formula	space group	method	unit cell volume (hexagonal axes) [Å³]	number of formula units Z	volume per atom [Å³]
In2PAs	R3m	PBE	335.9	3	27.99